Computed values

HgCdSe₂ [Pmn2₁, #31] (at a temperature of 300 K) was studied in r2SCAN+rVV10, where its frequency below which heat is carried in 100 nm grains (50%) equals 45 cm-1 and its frequency below which heat is carried in 100 nm grains (90%) equals 92 cm-1.
Within PBEsol, Ir₄Mg₃Si [I4/mmm, #139] (remark: without LO-TO splitting) is found to have a top optical phonon of 396 cm⁻¹.
Sc₃Ta₂C₄ [C2/m, #12] was studied in r2SCAN, where its elastic constant (C46) equals 19.8 GPa.
Cu₂WSe₄ [I4̄2m, #121] was studied in GW (G₀W₀@r2SCAN), where its theoretical least direct gap equals 2.13 eV, its quasiparticle weight at conduction bottom equals 0.74, its theoretical band gap with spin-orbit coupling equals 1.94 eV and its theoretical least direct gap with spin-orbit coupling equals 2.10 eV.
TmNi₂P₂ [I4/mmm, #139] was studied in r2SCAN, where its electrons per atom (filled shells, Tm 5d) equals 2.4, its electrons per atom (filled shells, Ni 3d) equals 8.9, its band centre from the Fermi level (filled shells, Ni 3d) equals -2.63 eV, its electrons per atom (filled shells, P 3p) equals 3.7 and its band centre from the Fermi level (filled shells, P 3p) equals -5.54 eV.
ZrTiCuGa [F4̄3m, #216] was studied in r2SCAN, where its states at the Fermi level equals 0.37 per eV per atom.
Within r2SCAN+rVV10, Cd (0001) in contact with N-terminated ε-TaN-type TaN (112̄1) is found to have a work of separation of 1.28 J/m², a work of adhesion (at most twice the metal's surface energy) of 0.92 J/m², a contact angle of 0 degrees and a spacing of 2.06 Å.
Within PBEsol, RaSe₂ [C2/c, #15] is found to have a volume of 34.3 Å³ per atom.
KIrS₂ [R3̄m, #166] was studied in r2SCAN, where its mean electron mass equals 0.45 electron masses.
Within PBEsol, InGaAsBi [P4̄m2, #115] (lattice fixed to that of InGaAsSb) is found to have a lowest optical phonon at the zone centre (negative if imaginary) of 14.05 cm⁻¹.
Li₂Tl₂GeTe₄ [Fmm2, #42] was studied in r2SCAN+SOC, where its valence spin splitting equals 8 meV, its valence spin splitting coefficient α equals 0.38 eV Å and its conduction spin splitting equals 0.00 meV.
cubic GaSb (110) with an orthorhombic Ni₂Si (001) overlayer was studied in r2SCAN+rVV10, where its shortest distance across equals 2.39 Å and its interface dipole equals 0.283 eV.
Within r2SCAN+SOC, TlH₂I [Pmmn, #59] is found to have a valence spin splitting of 0.00 meV, a valence spin splitting coefficient α of 0.00 eV Å, a conduction spin splitting of 0.00 meV and a conduction spin splitting coefficient α of 0.00 eV Å.
Within r2SCAN, Zr₅Ge₃C [P6₃/mcm, #193] is found to have a bulk modulus of 142 GPa.
KEuVSe₄ [P2₁/m, #11] was studied in r2SCAN+rVV10, where its magnetisation equals 0.41 T.
RbSbTeO6 [P312] was studied in r2SCAN, where its energy of formation equals -1.49 eV per atom.